Simulation summary

Crystal & Functional & Remark & Result \\
\hline
SnO monolayer/Fe(110) interface & r²SCAN+rVV10 & - & energy per unit area to separate the interface into unrelaxed slabs 1.75 J m-2; interlayer distance 2.35 Å; work function Φ of the contact 4.93 eV; vacuum-level shift ΔE_vac upon sheet adsorption -1.08 eV \\
phosphorene monolayer/AuAl₂(111) interface & r²SCAN+rVV10 & the sheet didn't stay whole & energy per unit area to separate the interface into unrelaxed slabs 0.976 J m-2; interlayer distance 2.416 Å; work function Φ of the contact 4.421 eV \\
WSSe monolayer (S side down)/TaS₂ interface & r²SCAN+rVV10 & - & energy per unit area to separate the interface into unrelaxed slabs 0.323 J m-2; interlayer distance 3.22 Å; work function Φ of the contact 6.13 eV; vacuum-level shift ΔE_vac upon sheet adsorption -1.01 eV \\
TiS₃ monolayer/TiS₂ interface & r²SCAN+rVV10 & - & energy per unit area to separate the interface into unrelaxed slabs 0.291 J m-2; interlayer distance 3.28 Å; work function Φ of the contact 5.92 eV; vacuum-level shift ΔE_vac upon sheet adsorption -0.337 eV \\
monolayer GeS on Nb2CS2 & r²SCAN+rVV10 & - & energy per unit area to separate the interface into unrelaxed slabs 0.333 J m-2; interlayer distance 3.111 Å; work function Φ of the contact 5.782 eV; vacuum-level shift ΔE_vac upon sheet adsorption -0.457 eV \\
MoSe₂ monolayer/HfTe₂ interface & r²SCAN+rVV10 & - & energy per unit area to separate the interface into unrelaxed slabs 0.266 J m-2; interlayer distance 3.592 Å; work function Φ of the contact 4.883 eV; vacuum-level shift ΔE_vac upon sheet adsorption -0.019 eV \\
α-In₂Se₃ monolayer (octahedral In down)/NbS₂ interface & r²SCAN+rVV10 & - & energy per unit area to separate the interface into unrelaxed slabs 0.261 J m-2; interlayer distance 3.274 Å; work function Φ of the contact 6.300 eV; vacuum-level shift ΔE_vac upon sheet adsorption -1.540 eV \\
HfSe₂ monolayer/Sb(0001) interface & r²SCAN+rVV10 & - & energy per unit area to separate the interface into unrelaxed slabs 0.248 J m-2; interlayer distance 3.40 Å; work function Φ of the contact 4.34 eV; vacuum-level shift ΔE_vac upon sheet adsorption 0.614 eV \\
ZrS₂ monolayer/IrO₂(110) interface & r²SCAN+rVV10 & - & energy per unit area to separate the interface into unrelaxed slabs 0.389 J m-2; interlayer distance 2.26 Å; work function Φ of the contact 6.04 eV; vacuum-level shift ΔE_vac upon sheet adsorption -0.135 eV \\
PbI₂ monolayer/NbC(100) interface & r²SCAN+rVV10 & - & energy per unit area to separate the interface into unrelaxed slabs 0.351 J m-2; interlayer distance 3.35 Å; work function Φ of the contact 3.66 eV; vacuum-level shift ΔE_vac upon sheet adsorption 0.00205 eV \\
α-In₂Se₃ monolayer (octahedral In down)/Bi(0001) interface & r²SCAN+rVV10 & - & energy per unit area to separate the interface into unrelaxed slabs 0.333 J m-2; interlayer distance 3.126 Å; work function Φ of the contact 4.222 eV; vacuum-level shift ΔE_vac upon sheet adsorption -0.422 eV \\
monolayer WS2 on W(111) & r²SCAN+rVV10 & the sheet didn't stay whole & energy per unit area to separate the interface into unrelaxed slabs 1.674 J m-2; interlayer distance 2.018 Å; work function Φ of the contact 4.226 eV; vacuum-level shift ΔE_vac upon sheet adsorption 0.326 eV \\